compound	space group	method	result
Cu₂TiScSi₂	P2₁/m	r²SCAN	cell volume 175.0 Å³; number of formula units Z 2
Sb₂GaN₃	P3m1	PET-MAD-S 1.6 (machine-learned potential)	cell volume 217.6 Å³; number of formula units Z 2; volume per atom 18.13 Å³
ZnSnS3	R3c	PBE+D3(BJ)	cell volume (hexagonal axes, Z = 6) 600.1 Å³
SnRbCl₃	P2₁/m	r²SCAN+D3(BJ)-ATM	cell volume 321.8 Å³; number of formula units Z 2